Calculated properties

With PBE, we obtain for rhombohedral V3Mo3SnSi [R3] a density of 8.18 g/cm³, an energy above competing phases of 37 meV/atom, a cohesive energy of 5.59 eV/atom and a states at Fermi level of 0.48 per eV per atom.
Calculations on Au2Se [Pn-3m] with r²SCAN+rVV10 yield a density of 9.42 g/cm³ and a cohesive energy of 3.34 eV/atom.
Calculations on rhombohedral manganese hexafluorozirconate [R-3] with r²SCAN+U yield a density of 3.28 g/cm³. Measurements on it find a density of 3.18 g/cm³ (hexagonal, LiSbF6 type, X-ray density).
With r2SCAN, we obtain for tetragonal pentatitanium trisilicide [I4/mcm] a density of 4.43 g/cm³, an energy above competing phases of 27 meV/atom, a cohesive energy of 5.45 eV/atom and a states at Fermi level of 0.58 per eV per atom. In the lab, Ti5Si3 (hexagonal, P63/mcm) shows a density of 4.32 g/cm³ (X-ray density).
Calculations on rhombohedral MoTiC2 [R-3m] with r2SCAN yield a density of 6.828 g/cm³, a mean distance to the nearest neighbour of 2.164 Å, a lattice constant a of 3.055 Å, a lattice constant c of 15.15 Å and a mean distance from the Ti site to its 6 nearest neighbours of 2.159 Å.
Calculations on Heusler Au2ZrIn with r2SCAN yield a density of 12.84 g/cm³, an energy above competing phases of 29 meV/atom, a cohesive energy of 4.26 eV/atom and a states at Fermi level of 0.31 per eV per atom.
Calculations on monoclinic Be(N3)Cl [C2/m] with r²SCAN+rVV10 yield a density of 1.84 g/cm³, an energy above competing phases of 320 meV/atom and a cohesive energy of 4.34 eV/atom.
With r2SCAN, we obtain for monoclinic silver(II,III) oxide [P21/c] a density of 7.04 g/cm³, an energy above competing phases of 45 meV/atom, a cohesive energy of 2.95 eV/atom and a states at Fermi level of 0.38 per eV per atom.
Calculations on orthorhombic CaGa2 [Imma] with r2SCAN yield a density of 4.74 g/cm³, an energy above competing phases of 22 meV/atom, a cohesive energy of 3.17 eV/atom and a states at Fermi level of 0.26 per eV per atom.
With r2SCAN, we obtain for LuTaTc2 [Fm-3m] a density of 13.45 g/cm³, an energy above competing phases of 189 meV/atom, a cohesive energy of 6.38 eV/atom and a states at Fermi level of 1.01 per eV per atom.
Calculations on Tl4BS3Br [R3m] with r2SCAN yield a density of 6.35 g/cm³ and a cohesive energy of 3.32 eV/atom.
With r2SCAN, we obtain for tetragonal HfZrTc [I4mm] a density of 10.43 g/cm³, a cohesive energy of 6.43 eV/atom and a states at Fermi level of 0.526 per eV per atom.
Calculations on α-lithium orthoborate with r²SCAN+rVV10 yield a density of 2.22 g/cm³ and a cohesive energy of 5.26 eV/atom.
With r²SCAN+rVV10, we obtain for CuZn(OH)4 [Pm] a density of 3.91 g/cm³, an energy above competing phases of 46 meV/atom and a cohesive energy of 3.74 eV/atom.
With r2SCAN, we obtain for hexagonal BaHgBi [P63/mmc] a density of 8.45 g/cm³, a cohesive energy of 2.32 eV/atom and a states at Fermi level of 0.43 per eV per atom.
Calculations on TlAuSe2 [P4/mbm] with r²SCAN+rVV10 yield a density of 8.72 g/cm³, an energy above competing phases of -15 meV/atom, a cohesive energy of 3.14 eV/atom and a states at Fermi level of 0.06 per eV per atom.